DFT-r2SCAN predicts that a neutral vacant niobium site in B-Nb2O5 (C2/c, No. 15) (Nb-rich) has a unrelaxed formation energy of 19.13 eV and a change of net moment of 1 μB.
DFT-r2SCAN gives zinc-blende CdSe (F-43m) a Frohlich binding (hole) of 25 meV and a Frohlich binding (electron) of 9 meV.
r²SCAN+rVV10 predicts that AgBO2 (C2/c) has a mean Bader basin volume (Ag) of 20.3 Å³, a mean Bader basin volume (B) of 1.2 Å³ and a mean Bader basin volume (O) of 13.1 Å³.
DFT-r2SCAN gives Hf5C2 (P63/mmc) a formation energy of -0.58 eV per atom.
DFT-r2SCAN gives Sr2CuAu4Zn3 (P-4m2) an interband ε2 (0.5 eV) of 66, an interband ε2 (0.75 eV) of 33, an interband ε2 (1 eV) of 35, an interband ε2 (1.25 eV) of 27, an interband ε2 (1.5 eV) of 22 and an interband ε2 (2 eV) of 14.
r²SCAN+U gives Mn2O3 (R-3, No. 148) a bulk over shear modulus of 2.45, a longitudinal sound speed of 7.31 km/s, a transverse sound speed of 3.76 km/s, a mean sound speed of 4.21 km/s, a Debye temperature of 576 K and a minimum lattice thermal conductivity of 1.7 W/(m K).
r²SCAN+U shifted to the HSE06 gap predicts that CaV2O5 (Pmmn) has a refractive index at 589 nm (along a) of 1.96, a refractive index at 589 nm (along b) of 2.03 and a refractive index at 589 nm (along c) of 2.13.
DFT-r2SCAN predicts that CoRuGa2 (P4/mmm, No. 123) has a bulk modulus of 194 GPa.
DFT-r2SCAN predicts that MnNi7 (Fm-3m, No. 225) has a log moment slope with log volume of 0.64 and a hydrostatic bulk modulus of 203 GPa.
DFT-r2SCAN predicts that Ni6InAl (P4/mmm, No. 123) has a colour CIELAB (L*) of 85, a colour CIELAB (a*) of -3 and a colour CIELAB (C*) of 8.
r²SCAN+rVV10 gives Sr-terminated SrHfO3(101) with a Rh(111) overlayer a spacing of 2.37 Å.
DFT (LDA) gives CaMnF6 (R-3) (-3% uniaxial strain along [0001]) a largest spin moment on one atom of 2.786 μB.
r²SCAN+rVV10 gives a Ge(110)/InSb(110) stack a work of separation of 1.17 J/m², a shortest distance across of 2.59 Å and an interface dipole of 0.568 eV.
r²SCAN + SOC gives hole transport in Pd3Si (Pnma, No. 62) (remark: The undoped crystal's own electrons and holes change the coefficient by 10 μV/K or more up to 10²¹ per cm³ at 300 K, up to 10²¹ at 600 K and up to 10²¹ at 900 K, and the second set's often at heavier doping and lower temperature too. Those values, of which some even have their sign reversed, hang on the overlap, and on giving electrons and holes the same relaxation time) a Seebeck coefficient at 900 K (doping 1e+18 per cm³) of 4 μV/K, a Seebeck coefficient at 900 K (doping 1e+19 per cm³) of 4 μV/K, a Seebeck coefficient at 900 K (doping 1e+20 per cm³) of 5 μV/K and a Seebeck coefficient at 900 K (doping 1e+21 per cm³) of 15 μV/K.
r²SCAN+rVV10 gives Ba2Hf3Se8 (C2/m, No. 12) a bulk over shear modulus of 3.44, a longitudinal sound speed of 3.24 km/s, a transverse sound speed of 1.48 km/s, a mean sound speed of 1.67 km/s, a Debye temperature of 160 K and a minimum lattice thermal conductivity of 0.36 W/(m K).
DD-r²SCANH with spin-orbit coupling gives sodalite-type Ca4Al6O12Te an excess of the least direct gap over the band gap by DD-r2SCANH of 0.00 eV.
DFT (LDA) predicts that HfPdNiAl (F-43m, No. 216) has a density of states within about 0.2 eV of the Fermi level of 0.643 states/eV per atom, a mean Fermi velocity of 4.205 10⁵ m/s and an energy relative to the P-3m1 structure of 42.75 meV/atom.
DFT-r2SCAN gives CdZn3SeTe3 (R3m, No. 160) (at 8 GPa) a volume of 25.4 Å³ per atom.
DFT-HSE06 gives Ga2AlBP4 (P3m1, No. 156) (biaxially strained by +3% in the (10-10) plane) a calculated smallest direct gap of 1.233 eV, an energy relative to the unstrained cell of 22.07 meV/atom and a mean in-plane stress, positive in tension of 6.204 GPa.
DFT-r2SCAN gives Ta3Nb4Sn (P4/mmm, No. 123) a resistivity times mean free path along worst axis of 10.4 ×10⁻¹⁶ Ω m².
DFT-r2SCAN gives CaAg2IrF8 (P2/m, No. 10) a mean Bader charge (Ag) of 0.89 e, a mean Bader charge (Ca) of 1.71 e, a mean Bader charge (Ir) of 2.03 e and a mean Bader charge (F) of -0.69 e.
B3PW91 predicts that Ba3Hf2O7 (I4/mmm) (+0.75% biaxial strain in the (100) plane) has a calculated smallest direct gap of 5.569 eV.
r²SCAN with HSE06 band edges predicts that interstitial La in orthorhombic LaYO3 (Pnma) has a transition level above valence band (+3/+2) of 4.15 eV, a transition level below conduction band (+3/+2) of 2.16 eV, a transition level above valence band (0/-1) of 4.61 eV, a transition level below conduction band (0/-1) of 1.70 eV, a transition level above valence band (-1/-3) of 5.13 eV and a transition level below conduction band (-1/-3) of 1.18 eV.
DFT-HSE06 gives tetragonal La2CoO4 (I4/mmm, No. 139) (remark: doubtful: the run may have ended in a false, metastable or unconverged electronic or spin state) a calculated band gap of 1.99 eV.